Simulation summary

Zr5Zn4 (P63/mcm, no. 193) / r2SCAN / volume of the unit cell (Z = 2): 344.5 Å³ / volume per atom: 19.14 Å³
NbMo (Cmme, no. 67) / r2SCAN / volume of the unit cell (8 atoms): 133.8 Å³
ZrFeCo4 (F-43m) / PBEsol / volume of the unit cell (Z = 4): 292.7 Å³ / volume per atom: 12.20 Å³
Mg2Zn4Se3S2Te (P1, no. 1) / r2SCANh+SOC / volume of the unit cell: 283.5 Å³ / number of atoms in the cell: 12
Zn3S2Se (Imm2, no. 44) / CHGNet 0.3.0 (machine-learned potential) / volume of the unit cell (Z = 2): 254.9 Å³ / volume per atom: 21.24 Å³
CoZnGa2 (P42nm, no. 102) / PBE / volume of the unit cell: 254.7 Å³ / number of formula units Z: 4 / volume per atom: 15.92 Å³
NaTiF3 (Fddd) / r2SCAN+U / volume of the unit cell: 1130 Å³ / number of formula units Z: 16
SmCuO2 (R-3m) / MACE-MPA-0 (machine-learned potential) / volume of the unit cell (hexagonal axes): 202.0 Å³ / number of atoms in the cell: 12
AgAu6Zn2 (P-62m, no. 189) / r2SCAN / volume of the unit cell: 150.8 Å³ / number of formula units Z: 1
FeS (Cmme, no. 67) / r2SCAN+rVV10 / volume of the unit cell: 146.8 Å³ / number of formula units Z: 4
Mn2FeO6 (P1, no. 1) / r2SCAN+U / volume of the unit cell (18 atoms): 178.7 Å³
wurtzite CdTe (P63mc) / WC / volume of the unit cell: 135.6 Å³ / number of formula units Z: 2 / volume per atom: 33.90 Å³
ZrGeO4 (Cmmm, no. 65) / TPSS / volume of the unit cell: 137.1 Å³ / number of atoms in the cell: 12
SiPbN2F2 (Cmmm) / LDA / volume of the unit cell: 139.0 Å³ / number of atoms in the cell: 12
Ca2ZnCd3Ga2Al2 (C2, no. 5) / r2SCAN / volume of the unit cell: 428.9 Å³ / number of formula units Z: 2
LiNaPb2Cl6 (R3) / r2SCAN / volume of the unit cell (hexagonal axes): 793.0 Å³ / number of atoms in the cell: 30
Nb2Mo2CN2 (Imm2) / SG4 / volume of the unit cell: 158.0 Å³ / number of formula units Z: 2
PbTiO3 (R-3c) / r2SCAN+rVV10 / volume of the unit cell (hexagonal axes): 362.4 Å³ / number of atoms in the cell: 30
Nb (Im-3m) / r2SCAN / volume of the unit cell (2 atoms): 36.03 Å³
Fe3Rh (Fm-3m, no. 225) / r2SCAN / volume of the unit cell (16 atoms): 201.4 Å³
K2SiBr6 (I4/m, no. 87) / LDA / volume of the unit cell: 485.8 Å³ / number of formula units Z: 2
BaNi2TiO6 (C2/m, no. 12) / r2SCAN+U / volume of the unit cell: 450.0 Å³ / number of formula units Z: 4 / volume per atom: 11.25 Å³
CoNiP (Pnma) / r2SCAN / volume of the unit cell (12 atoms): 127.4 Å³
Nb3Mo3PbGe (R3, no. 146) / vdW-DF3-opt1 / volume of the unit cell (hexagonal axes, 24 atoms): 402.8 Å³ / volume per atom: 16.79 Å³
Ti3C (R-3c, no. 167) / MACE-MPA-0 (machine-learned potential) / volume of the unit cell (hexagonal axes, 24 atoms): 337.8 Å³
Cr16SiC4 (C2/m, no. 12) / r2SCAN / volume of the unit cell (Z = 2): 452.8 Å³
MgLa2O4 (I4/mmm, no. 139) / r2SCAN / volume of the unit cell: 189.3 Å³ / number of atoms in the cell: 14 / volume per atom: 13.52 Å³
CsTlCeBr6 (P-31c, no. 163) / r2SCAN+rVV10 / volume of the unit cell: 765.9 Å³ / number of formula units Z: 2
Sn2ZrNbO6 (Pmm2, no. 25) / MACE-MPA-0 (machine-learned potential) / volume of the unit cell: 150.6 Å³ / number of formula units Z: 1
Al4As3PO16 (I-4) / MACE-MPA-0+D3(BJ) (machine-learned potential) / volume of the unit cell: 779.8 Å³ / number of atoms in the cell: 48 / volume per atom: 16.25 Å³
Pb3Sn2Se2Te3 (Imm2, no. 44) / PBEsol / volume of the unit cell (Z = 2): 610.9 Å³ / volume per atom: 30.55 Å³
cubic SrZrO3 (Pm-3m) / CHGNet 0.3.0 (machine-learned potential) / volume of the unit cell (5 atoms): 73.98 Å³ / volume per atom: 14.80 Å³